Q: What does r²SCAN give for AcCuZr2N4 [Cmcm]?
A: The m_e* (DOS) is 2.3 m₀, the conduction band effective density of states N_c at 300 K is 8.5e+19 per cm³, the energy separation between the two lowest conduction bands is 0.00 eV, the hole effective mass is 0.81 m₀, the m_h* (DOS) is 1.1 m₀ and the N_V (300 K) is 2.7e+19 per cm³.